In2GaAlSe6 in Cm / GGA-PBE / unit cell volume (20 atoms) 507.1 Å³
CoNiSi4 in I41/amd, #141 / r²SCAN / unit cell volume (Z = 4) 303.4 Å³ / volume per atom 12.64 Å³